DFT results

At the PBEsol+DMFT at 600 K level, HfVI$_6$ in P$\bar{3}$1m shows a magnetic ions' share of the states at the poorer edge of that gap of 54 %.